zinc-blende tin carbide by GGA-PBE -> unit cell volume 131.8 Å³, number of atoms in the cell 8
Nb3Cu2AuZn6 (space group Cmmm) by MACE-MPA-0 (machine-learned potential) -> volume of the conventional unit cell (24 atoms) 362.2 Å³
AgBC4N4 (space group P-43m) by PET-MAD-S 1.6+D3(BJ) (machine-learned potential) -> unit cell volume (Z = 1) 185.9 Å³
Ga$_2$AlAs$_3$ (space group Imm2) by GGA-PBEsol -> conventional cell volume (Z = 2) 273.3 Å³
GaAl$_3$SbAs$_3$ (space group R3m) by GFN1-xTB (tight binding) -> cell volume (hexagonal axes) 558.7 Å³, number of formula units Z 3
AgIn (space group P3m1) by GGA-PBE -> cell volume V 87.84 Å³, number of atoms in the cell 4
nickel germanide (NiGe) (space group P2$_1$3) by r²SCAN -> unit cell volume 101.9 Å³, number of formula units Z 4, volume per atom 12.74 Å³
Y2TeS (space group R-3m) by GGA-PBEsol -> unit cell volume (hexagonal axes) 288.8 Å³, number of formula units Z 3, volume per atom 24.06 Å³
VRh$_2$Ga (space group I4/mmm) by MACE-MPA-0 (machine-learned potential) -> volume of the unit cell (8 atoms) 110.6 Å³
Cs$_2$K$_2$AgAuSb$_2$ (space group P-1) by rev-vdW-DF2 -> cell volume 301.2 Å³, number of formula units Z 1
beta-NiGa by SCAN -> unit-cell volume 23.53 Å³, number of formula units Z 1, volume per atom 11.76 Å³
CsLi$_2$Br$_3$ (space group P-4m2) by r2SCAN-L -> unit cell volume 175.6 Å³, number of atoms in the cell 6